Crystal	Space group	Theory	Remark	Result
ordered GaSe0.5S0.5	Imm2	rev-vdW-DF2	-	unit-cell volume 748.2 Å³; number of atoms in the cell 32
TmAgSe2	P-3m1	DFT-r2SCAN	-	unit cell volume 93.72 Å³; number of atoms in the cell 4
Ba2FeTaO6	P4/mmm	DFT-PBEsol	not the ground state	unit cell volume 131.3 Å³; number of atoms in the cell 10
CoNi	P-6m2	PET-OMat-S (machine-learned potential)	-	cell volume 21.60 Å³; number of atoms in the cell 2; volume per atom 10.80 Å³
Ba7YbO2(O2)7	Cm	PBE0	-	unit cell volume 792.0 Å³; number of atoms in the cell 48
FeV2O4	Fd-3m	r²SCAN+D3	D3 may have made this false	volume of the unit cell (56 atoms) 581.8 Å³
CoNi4Si10	Immm	PET-OMat-S (machine-learned potential)	-	unit-cell volume 394.3 Å³; number of atoms in the cell 30; volume per atom 13.14 Å³
Ti3SbO2	P-3m1	r²SCAN+rVV10	-	cell volume 76.97 Å³; number of formula units Z 1
Rb2K2BeAs2	R-3m	DFT-r2SCAN	-	unit cell volume (hexagonal axes, 21 atoms) 764.4 Å³
Cs2PbF2Br4	I4/mmm	DFT-r2SCAN	-	unit cell volume 615.5 Å³; number of formula units Z 2
Heusler Ni2VSn	Fm-3m	MS2	-	unit-cell volume (16 atoms) 213.0 Å³
Mg2CdTe3	Cc	r²SCAN+rVV10	-	cell volume (Z = 4) 810.5 Å³; volume per atom 33.77 Å³
LaMn2Ge2N	Cmmm	PET-OMat-S (machine-learned potential)	-	unit cell volume (Z = 2) 190.3 Å³
K3RbAl4As4O2	P1	DFT-PBEsol	-	volume of the unit cell (14 atoms) 316.4 Å³
Ti6IrBi	Pm-3	vdW-DF-C09	-	unit cell volume 132.5 Å³; number of atoms in the cell 8; volume per atom 16.56 Å³
MgZn3SSe2Te	Pm	PET-OMAD-S (machine-learned potential)	-	unit cell volume 190.7 Å³; number of atoms in the cell 8; volume per atom 23.84 Å³
Ge2SbAs3	P3m1	r²SCAN+rVV10	-	unit cell volume 154.7 Å³; number of formula units Z 1
thiospinel NiCo2S4	-	DFT-PBEsol	-	unit cell volume 777.7 Å³; number of formula units Z 8
TiWO5	Cm	r²SCAN+U	-	volume of the unit cell (Z = 2) 184.4 Å³
chalcopyrite MgSnAs2	-	HSE12	-	unit cell volume (Z = 4) 437.3 Å³
BaSi(PO4)2	R-3m	DFT-r2SCAN	-	unit cell volume (hexagonal axes, 36 atoms) 466.2 Å³; volume per atom 12.95 Å³
CsMo3I3Cl4	P-31c	r²SCAN+U+rVV10	-	unit-cell volume (Z = 4) 1461 Å³; volume per atom 33.21 Å³
MgRuZn	Imma	DFT-r2SCAN	-	volume of the unit cell (Z = 4) 188.2 Å³; volume per atom 15.69 Å³
1T-NbS2	-	HSE06+D3(BJ)	-	volume of the unit cell (Z = 1) 53.05 Å³; volume per atom 17.68 Å³
HfW2Si2C5	R3m	r²SCAN+SOC	-	cell volume (hexagonal axes, 30 atoms) 372.9 Å³
zinc-blende InP	F-43m	Vashishta (force field)	-	cell volume (8 atoms) 202.1 Å³
ScIn2GaN4	Cmmm	DFT-PBE	-	cell volume V 384.4 Å³; number of formula units Z 4
Ta2PbS6	C2/m	PBE+D3(BJ)	-	unit-cell volume 357.0 Å³; number of atoms in the cell 18; volume per atom 19.83 Å³
Rb2K2Co3O6	C2/m	PBE+U	-	cell volume V (Z = 2) 472.4 Å³; volume per atom 18.17 Å³
HfNbN	P4/mmm	DFT-PBEsol	-	cell volume V (9 atoms) 122.5 Å³
Zn3InAlO6	R3m	SevenNet-0 (machine-learned potential)	-	cell volume V (hexagonal axes) 395.0 Å³; number of formula units Z 3; volume per atom 11.97 Å³
Sc2ZnGa5	Pbam	DFT-r2SCAN	-	unit cell volume (16 atoms) 265.8 Å³; volume per atom 16.61 Å³